DFT results

We ran GGA-PBEsol on Na$_{2}$AlO$_{2}$ (#166) and found that its cell volume (hexagonal axes) is 188.6 Å³ and its number of atoms in the cell is 15.
We ran GGA-PBEsol on CuAg$_{2}$SnTe$_{4}$ (#121) and found that its cell volume (16 atoms) is 478.3 Å³.
When Al$_{4}$PAsSb$_{2}$ (#6) is calculated with PET-OMat-S+D3(BJ) (machine-learned potential), the cell volume is 200.3 Å³, the number of formula units Z is 1 and the volume per atom is 25.03 Å³.
We ran HSE06+D3 on Ca3TeO6 (P21/c) and found that its cell volume (Z = 2) is 251.6 Å³.
We ran PET-MAD-S 1.6+D3(BJ) (machine-learned potential) on TiS$_{3}$ (#63) and found that its cell volume is 298.2 Å³ and its number of formula units Z is 4.
When Cd7AlP16 (P1) is calculated with r2SCANh, the cell volume (Z = 2) is 1097 Å³.
We ran r²SCAN on InAl$_{3}$N$_{4}$ (#4) and found that its cell volume is 552.5 Å³, its number of formula units Z is 6 and its volume per atom is 11.51 Å³.
We ran GGA-PBEsol on Sn$_{3}$Ge$_{3}$SeS$_{3}$Te$_{2}$ (#8) and found that its cell volume is 587.6 Å³ and its number of formula units Z is 2.
When Ba$_{2}$ZnN$_{2}$ (#139) is calculated with GGA-PBEsol, the cell volume (Z = 2) is 221.6 Å³ and the volume per atom is 22.16 Å³.
When ordered Ga$_{0.5}$Al$_{0.5}$P$_{0.5}$Sb$_{0.5}$ (#25) is calculated with PET-OMAD-S (machine-learned potential), the cell volume (4 atoms) is 96.94 Å³.
We ran r²SCAN on Sr$_{23}$PtNb$_{4}$O$_{32}$ (#6) and found that its cell volume is 1036 Å³ and its number of formula units Z is 1.
We ran r2SCAN+D4 on sinoite (Si$_{2}$ON$_{2}$) and found that its cell volume (20 atoms) is 235.2 Å³ and its volume per atom is 11.76 Å³.
We ran r2SCAN+rVV10 on Sr2Sc2O5 (C2/m) and found that its cell volume is 259.9 Å³ and its number of formula units Z is 2.
We ran r2SCAN+rVV10 on Cu5Se2S10 (P2/m) and found that its cell volume is 294.8 Å³ and its number of formula units Z is 1.
We ran GFN1-xTB (tight binding) on GeSi$_{7}$ (#146) and found that its cell volume (hexagonal axes) is 491.8 Å³, its number of formula units Z is 3 and its volume per atom is 20.49 Å³.
We ran GGA-PBE on Ca1 Mg1 Mo1 O8 W1 (I-4) and found that its cell volume is 297.4 Å³ and its number of atoms in the cell is 24.
We ran r²SCAN on γ-MgAgSb and found that its cell volume is 275.3 Å³, its number of atoms in the cell is 12 and its volume per atom is 22.95 Å³.
When HgZn$_{3}$STe$_{3}$ (#38) is calculated with GGA-PBEsol, the cell volume is 434.1 Å³, the number of formula units Z is 2 and the volume per atom is 27.13 Å³.
We ran r²SCAN on C$_{3}$Si (#51) and found that its cell volume (8 atoms) is 64.19 Å³.
We ran GGA-PBEsol on Ta4V2MnFe (P4/mmm) and found that its cell volume is 232.3 Å³, its number of formula units Z is 2 and its volume per atom is 14.52 Å³.
We ran HSE on Ir$_{4}$Sb$_{4}$SeS$_{3}$ (#146) and found that its cell volume (hexagonal axes) is 672.7 Å³ and its number of formula units Z is 3.
When As$_{2}$PoSe$_{2}$ (#166) is calculated with r2SCAN+D4, the cell volume (hexagonal axes) is 395.4 Å³ and the number of formula units Z is 3.
When Cd$_{3}$S$_{2}$Se (#15) is calculated with r²SCAN, the cell volume is 509.8 Å³, the number of atoms in the cell is 24 and the volume per atom is 21.24 Å³.
When SrCu$_{3}$ (#166) is calculated with GAM, the cell volume (hexagonal axes) is 259.3 Å³ and the number of atoms in the cell is 12.